DFT results

LDA (VWN) gives rock-salt yttrium monosulfide (+1.6% biaxial strain parallel to (001), zero out-of-plane strain) a density of states within about 0.2 eV of the Fermi energy of 0.453 states/eV per atom and an average band velocity magnitude at EF of 8.714 10⁵ m/s. r²SCAN predicts that hexagonal Nb2CAs [P63/mmc] (keeping the Nb2CSn lattice) has a density of states within about 0.2 eV of the Fermi energy of 0.555 states/eV per atom. PW91 gives rock-salt hafnium carbide [Fm-3m] (applied [001]–[110] shear of +3%) a density of states within about 0.2 eV of the Fermi energy of 0.143 states/eV per atom. GGA-PBEsol predicts that trigonal Ni2Al3 [P-3m1] (keeping the Pt2Al3 lattice) has a density of states within about 0.2 eV of the Fermi energy of 0.294 states/eV per atom, a ħω_p (directional average) of 4.933 eV, a free-carrier plasma energy in the ab plane of 5.298 eV, a c-axis Drude plasma frequency of 4.106 eV, a ρ × λ (directional average) of 15.09 10⁻¹⁶ Ω m² and a bulk resistivity × MFP, basal plane of 13.11 10⁻¹⁶ Ω m².